| Formula | Symmetry | System | Functional | Relative volume variation [%] |
|---|---|---|---|---|
| Hg2ZnSSe2 | P3m1 | at 1.5 GPa | r²SCAN | -1.911 |